DFT results

r2SCAN meta-GGA predicts that Ti₅Fe₄Pd (P4/mmm, no. 123) has a volume of the unit cell of 138.3 Å³ and a number of atoms in the cell of 10.